Formula  Symmetry  Case  Theory  Result
Ga3Mg8Zn2  Cmmm  -  r2SCAN  zinc electric field gradient (V_zz) 2.59 ×10²¹ V/m²; asymmetry parameter of the electric field gradient at Zn 0.10; Zn quadrupolar coupling constant C_Q (absolute value) 7.64 MHz; highest-frequency Zn NQR line 2.29 MHz
AgDySn  P63mc  -  r2SCAN  Drude plasma frequency 1.91 eV; root mean square (RMS) electron velocity on the Fermi surface 5.23 ×10⁵ m/s; bulk resistivity × electron mean free path 78.3 ×10⁻¹⁶ Ω m²; smallest intraband plasma frequency 1.31 eV; largest principal value of ω_p 2.14 eV; ρλ product along the best axis 64.3 ×10⁻¹⁶ Ω m²
CoHfSi2Zr  C2/m  neutral cobalt-on-hafnium antisite defect, 30-atom host supercell, chemical potentials taken from the elemental phases  PBEsol  formation energy E_f 2.55 eV
RbKTl2Te2  P-3m1  -  r²SCAN shifted to the HSE06 gap + SOC  zero-frequency electronic refractive index 3.03; high-frequency relative permittivity 9.16; refractive index at 589 nm 4.13; birefringence in the long-wavelength limit 0.125; birefringence at a wavelength of 589 nm 0.224; direct-transition absorption onset at α = 1 × 10⁴ cm⁻¹ 1.47 eV